DFT results

DFT-HSE06 gives VSTe (space group R-3m, No. 166) a maximum atom-resolved spin moment of 1.672 μB. HSE06+SOC gives electrons in the conduction band of KSnAs (space group P63mc, No. 186) a S (900 K, doping 1e+18 cm⁻³) of -533 μV K⁻¹, a S (900 K, doping 1e+19 cm⁻³) of -365 μV K⁻¹, a S (900 K, doping 1e+20 cm⁻³) of -231 μV K⁻¹ and a S (900 K, doping 1e+21 cm⁻³) of -105 μV K⁻¹. DFT-r2SCAN predicts that Sc3RuGaAl2Ge2 (space group Amm2, No. 38) has a 44 component of the elastic stiffness tensor in Voigt notation of 72.2 GPa, a 55 component of the elastic stiffness tensor in Voigt notation of 94.2 GPa and a 66 component of the elastic stiffness tensor in Voigt notation of 93.3 GPa. DFT-r2SCAN gives TbCuPb (space group P63mc) an Im ε_inter at ħω = 0.5 eV of 1.8, an Im ε_inter at ħω = 0.75 eV of 4.7, an Im ε_inter at ħω = 1 eV of 23, an Im ε_inter at ħω = 1.25 eV of 18, an Im ε_inter at ħω = 1.5 eV of 18 and an Im ε_inter at ħω = 2 eV of 35. DFT-PBEsol gives SnMoO4 (space group I41md, No. 109) a DOS within ~0.4 eV of EF of 0.286 states/eV per atom, a spin polarization around the Fermi energy of 31.02 % and a maximum atom-resolved spin moment of 1.583 μB. DFT-HSE06 predicts that GaNb2F11 (space group Ibam, No. 72) has a calculated band-gap energy of 3.8 eV. r2SCAN+rVV10 predicts that Sr5Sn2As6 (space group Pbam) (at 300 K) has a phononic part of the thermal conductivity of 1.9 W/(m K), a lattice thermal conductivity κl in the absence of isotopic disorder of 1.9 W/(m K), a lattice thermal conductivity at a crystallite size of 100 nm of 1.4 W/(m K), a phononic thermal diffusivity of 1.3 mm²/s, a volumetric specific heat at constant volume of 1.39 MJ/(m³ K) and a Cv-weighted anharmonic phonon linewidth as % of frequency of 1.5. DFT-r2SCAN gives Hf3Au5 (space group P4/mmm, No. 123) a Hf 5d partial density of states at the Fermi level per eV per Hf atom of 0.92 and an Au 5d partial density of states at the Fermi level per eV per Au atom of 0.078. r2SCAN+rVV10 predicts that HgNpSnCl6 (space group P312, No. 149) has a (Vxx − Vyy)/Vzz at the Sn site of 0.00, a principal component of the electric field gradient at the chlorine site of -5.23 ×10²¹ V/m², a (Vxx − Vyy)/Vzz at the Cl site of 0.90, a magnitude of CQ(Cl) of 10.3 MHz and a highest pure quadrupole resonance frequency of chlorine of 5.83 MHz. r2SCAN+SOC predicts that K2MnGeTe4 (space group I-42m, No. 121) has a magnetocrystalline anisotropy energy per unit volume of -0.33 MJ/m³ and a MAE of -0.53 meV per magnetic atom. r2SCAN with HSE06 band edges gives a Cd antisite on the S site in CdBeS2 (space group I-42d, No. 122) a double donor level (+/2+) above Ev of 2.19 eV, a double donor level (+/2+) below Ec of 1.34 eV, a donor level (0/+) above Ev of 2.52 eV, a donor level (0/+) below Ec of 1.01 eV, an acceptor level (−/0) above Ev of 3.26 eV and an acceptor level (−/0) below Ec of 0.27 eV. DFT-r2SCAN gives CsScO2 (space group R-3m, No. 166) a frequency of the lowest Γ-point optical mode (negative values denote imaginary frequencies) of 70.34 1/cm, a Tr(κL)/3 at room temperature of 6.176 W/(m K), a lattice thermal conductivity κ⊥ (normal to c) at room temperature of 6.976 W/(m K), a κph ∥ c at room temperature of 4.578 W/(m K) and an average lattice thermal conductivity of the isotopically pure crystal at room temperature of 6.177 W/(m K). DFT-r2SCAN gives Ba3Mg4Ga4 (space group Immm) a density of states at the Fermi energy of 0.71 per eV per atom. r2SCAN+rVV10 predicts that P63/mmc Hf(10-10) on P42/mmc PtS(110) has a minimum interfacial distance of 2.54 Å and an interfacial dipole energy of -1.34 eV. DFT-r2SCAN gives CrAl3 (space group I4/mmm, No. 139) (remark: not the ground state) an average volume per atom of 15 Å³/atom. DFT-r2SCAN gives Nb3Se5 (space group P1, No. 1) a 24 component of the elastic stiffness tensor in Voigt notation of 12.3 GPa, a 25 component of the elastic stiffness tensor in Voigt notation of -1.1 GPa, a 26 component of the elastic stiffness tensor in Voigt notation of -1.9 GPa, a 34 component of the elastic stiffness tensor in Voigt notation of 16.5 GPa, a 35 component of the elastic stiffness tensor in Voigt notation of 3.5 GPa and a 36 component of the elastic stiffness tensor in Voigt notation of -2.7 GPa.